DFT results

Q: What does revTPSS give for Sr$_{2}$CuAg$_{3}$Te$_{4}$ (C222) (remark: doubtful: it includes the strain energy of another functional's geometry)?
A: The formation energy referenced to the I4/mmm phases of SrAg$_{2}$Te$_{2}$ and SrCu$_{2}$Te$_{2}$ is 16.09 meV per atom.